Simulation summary

| crystal | space group | functional | remark | result |
|---|---|---|---|---|
| mercury(I) nitrite | P2<sub>1</sub>/c | r2SCAN+D4 | - | volume of the conventional unit cell 265.8 Å³; number of atoms in the cell 16 |
| LiVSiO<sub>5</sub> | Cmme | r2SCAN+U | - | volume of the unit cell 354.2 Å³; number of atoms in the cell 32 |
| Sn<sub>3</sub>ZrS<sub>4</sub>Se<sub>4</sub> | P-3m1 | vdW-DF | - | conventional cell volume 331.5 Å³; number of atoms in the cell 12 |
| Ga4As | P-43m | LDA | - | unit-cell volume (Z = 1) 102.9 Å³ |
| GaB<sub>2</sub>N<sub>2</sub>P | P3m1 | PBE | - | cell volume (Z = 1) 59.87 Å³; volume per atom 9.978 Å³ |
| Ta2PdSi2 | Immm | HISS | - | volume of the conventional unit cell (10 atoms) 148.1 Å³ |
| alpha-lead monoxide | - | vdW-DF2 | - | conventional cell volume (4 atoms) 96.62 Å³ |
| Hf2Pt2GaBi | P-4m2 | r2SCAN | - | unit cell volume (6 atoms) 125.4 Å³; volume per atom 20.90 Å³ |
| Zn<sub>4</sub>SeTe<sub>3</sub> | Pm | r2SCAN | - | volume of the conventional unit cell 216.6 Å³; number of formula units Z 1; volume per atom 27.07 Å³ |
| ZrCr2Nb2N5 | Imm2 | PBE | not the ground state | cell volume 207.4 Å³; number of formula units Z 2 |
| GaSeF | C2/m | SevenNet-0+D3(BJ) (machine-learned potential) | - | cell volume 242.2 Å³; number of atoms in the cell 12 |
| Fe<sub>2</sub>MnGeN | I4/mcm | PBEsol | - | unit cell volume 201.8 Å³; number of atoms in the cell 20 |
| CsBeAs | P6<sub>3</sub>/mmc | r2SCAN | - | conventional cell volume 158.6 Å³; number of atoms in the cell 6 |
| Ag2CoV2O7 | P-421m | PBE+U | - | volume of the unit cell 381.4 Å³; number of atoms in the cell 24; volume per atom 15.89 Å³ |
| BaPdS<sub>2</sub> | Cmcm | AM05 | - | conventional cell volume (16 atoms) 405.8 Å³; volume per atom 25.37 Å³ |
| D019 Ti3Ga | P63/mmc | PBEsol | - | volume of the conventional unit cell (8 atoms) 126.2 Å³ |
| ScNbO4 | I-4m2 | r2SCAN | - | volume of the conventional unit cell (12 atoms) 158.5 Å³ |
| CuZr | Cm | PET-OMat-S (machine-learned potential) | - | unit cell volume 279.7 Å³; number of formula units Z 8 |
| RbNaB2O4 | R32 | r2SCAN | - | unit cell volume (hexagonal axes) 1013 Å³; number of formula units Z 9 |
| Sc<sub>2</sub>TaNbO<sub>8</sub> | P2 | MACE-MPA-0+D3(BJ) (machine-learned potential) | - | unit cell volume 141.5 Å³; number of atoms in the cell 12 |
| Sr2TeI2 | R-3m | LDA | - | conventional cell volume (hexagonal axes) 579.6 Å³; number of atoms in the cell 15; volume per atom 38.64 Å³ |
| beta-quartz silicon dioxide | - | PET-OMat-S (machine-learned potential) | - | unit cell volume 126.2 Å³; number of formula units Z 3 |
| Nb<sub>3</sub>V<sub>2</sub>Ge | C2/c | r2SCAN | - | cell volume V 1906 Å³; number of formula units Z 20 |
| Ti<sub>4</sub>CuSi<sub>4</sub> | C2/m | r2SCAN | - | unit cell volume 260.6 Å³; number of formula units Z 2 |